DFT results

compound  space group  method  conduction-band effective mass parallel to the ab plane [m_0]  electron effective mass along the c axis [m_0]
RbLiRuCl6  P312  r²SCAN+rVV10  10  21